Computed values

rhombohedral NaTlS2 [R-3m]; r²SCAN; volume of the unit cell (hexagonal axes, Z = 3): 266.2 Å³
HfZrTaTiO8 [P2]; GGA-PBEsol; unit cell volume (12 atoms): 157.9 Å³